First-principles data

formula; space group; theory; remark; result
Au2TiF6; P-31m; PBEsol; doubtful; "cell volume V (9 atoms) 123.8 Å³; volume per atom 13.75 Å³"
CdHgZn2Se4; P3m1; PET-OMat-S (machine-learned potential); -; "cell volume 215.4 Å³; number of formula units Z 1; volume per atom 26.92 Å³"
Hg3AsS4Br; P63mc; BLYP; it relaxed far from the starting structure; unit-cell volume (18 atoms) 1018 Å³
NiRh2Ir2; Immm; r²SCAN; -; "cell volume V 133.3 Å³; number of formula units Z 2"
Ca3La6B2CSn3; C2/m; r²SCAN; -; "unit cell volume 850.9 Å³; number of formula units Z 2"
LiCaRuGa3; R3m; PBEsol; -; "cell volume (hexagonal axes) 310.0 Å³; number of formula units Z 3"
GeS; P3m1; LDA; -; "conventional cell volume (2 atoms) 42.34 Å³; volume per atom 21.17 Å³"
Rb3Cl2I; P-6m2; optB88-vdW; -; unit cell volume (6 atoms) 234.8 Å³
BaTa2O6; Pbam; HSE06; -; conventional cell volume (18 atoms) 249.5 Å³
ZrSb; Cmcm; r²SCAN; -; volume of the conventional unit cell (Z = 12) 570.7 Å³
NH4(HCl)4Cl; I41/a; r²SCAN+rVV10; -; "volume of the unit cell 959.8 Å³; number of atoms in the cell 56; volume per atom 17.14 Å³"
Ca2RhPt3; R-3m; PET-OMat-S (machine-learned potential); -; "unit cell volume (hexagonal axes) 337.3 Å³; number of formula units Z 3"
MnPtNi2; P4/mmm; LDA; -; "unit cell volume 46.78 Å³; number of formula units Z 1"
GeSi2C3; Cmc21; r²SCAN; -; "volume of the conventional unit cell 260.2 Å³; number of atoms in the cell 24"
Mg2Sc6C; Fm-3m; PBEsol; -; cell volume V (Z = 4) 766.2 Å³
Ag8CuBi3; P3m1; HISS; -; "cell volume 253.9 Å³; number of atoms in the cell 12"